According to r²SCAN with HSE06 band edges, a native O interstitial in rhombohedral In₂O₃ (at the chemical potential limit most favorable to the defect) has a formation energy with Fermi level in mid gap of 2.99 eV.